{"formula": "NbW3", "sg": "Fm-3m, cubic", "xc": "r2SCAN", "square root of the Fermi-surface average of v_F² [10⁵ m/s]": 8.61}
{"formula": "Zr4Os2N", "sg": "Fd-3m, cubic", "xc": "r2SCAN", "square root of the Fermi-surface average of v_F² [10⁵ m/s]": 2.36, "plasma frequency ω_p along a [eV]": 1.62, "ħω_p,b [eV]": 1.62, "c-axis plasma frequency [eV]": 1.62}
{"formula": "Ag3Sn", "sg": "Fm-3m", "xc": "r2SCAN", "square root of the Fermi-surface average of v_F² [10⁵ m/s]": 12.16, "plasma frequency ω_p along a [eV]": 6.71, "ħω_p,b [eV]": 6.71, "c-axis plasma frequency [eV]": 6.71}
{"formula": "MgTi3", "sg": "P6_3/mmc, hexagonal", "xc": "r2SCAN", "square root of the Fermi-surface average of v_F² [10⁵ m/s]": 2.95, "plasma frequency ω_p along a [eV]": 1.45, "ħω_p,b [eV]": 1.45, "c-axis plasma frequency [eV]": 2.55}
{"formula": "ScZr4N4", "sg": "I4/m", "xc": "r2SCAN", "square root of the Fermi-surface average of v_F² [10⁵ m/s]": 4.65, "plasma frequency ω_p along a [eV]": 3.53, "ħω_p,b [eV]": 3.53, "c-axis plasma frequency [eV]": 4.77}
{"formula": "TiWC2", "sg": "P6_3/mmc, hexagonal", "xc": "r2SCAN", "square root of the Fermi-surface average of v_F² [10⁵ m/s]": 4.06, "plasma frequency ω_p along a [eV]": 2.03, "ħω_p,b [eV]": 2.03, "c-axis plasma frequency [eV]": 1.58}
{"formula": "Zn5Ga4Al", "sg": "P4/mmm, tetragonal", "xc": "r2SCAN", "square root of the Fermi-surface average of v_F² [10⁵ m/s]": 14.97, "plasma frequency ω_p along a [eV]": 11.27, "ħω_p,b [eV]": 11.27, "c-axis plasma frequency [eV]": 9.49}
{"formula": "Ba2CdTaO6", "sg": "Fm-3m, cubic", "xc": "r2SCAN", "square root of the Fermi-surface average of v_F² [10⁵ m/s]": 3.27}